OsRb2Cl4F2 [I4/mmm] | r²SCAN+rVV10 shifted to the HSE06 gap | calculated absorption onset relative to the band gap 1.06 eV | threshold energy for direct absorption of 10 per micrometer 4.96 eV | direct absorption coefficient at 589 nm 0.00 per μm | ideal PCE at 0.5 μm absorber thickness (direct transitions only) 1.1 %
BiCs4SbCl12 [I4_1/amd] | r²SCAN+rVV10 shifted to the HSE06 gap | calculated absorption onset relative to the band gap 0.07 eV | threshold energy for direct absorption of 10 per micrometer 1.62 eV | direct absorption coefficient at 589 nm 0.028 per μm | ideal PCE at 0.5 μm absorber thickness (direct transitions only) 21.3 %
W2RuSe4 [P-1] | r²SCAN shifted to the HSE06 gap | calculated absorption onset relative to the band gap 0.04 eV | threshold energy for direct absorption of 10 per micrometer 1.58 eV | direct absorption coefficient at 589 nm 25 per μm | ideal PCE at 0.5 μm absorber thickness (direct transitions only) 30.9 %
K2Rb3AtO6 [C2/m] | r²SCAN shifted to the HSE06 gap | calculated absorption onset relative to the band gap 0.50 eV | threshold energy for direct absorption of 10 per micrometer 3.58 eV | direct absorption coefficient at 589 nm 0.00 per μm | ideal PCE at 0.5 μm absorber thickness (direct transitions only) 3.7 %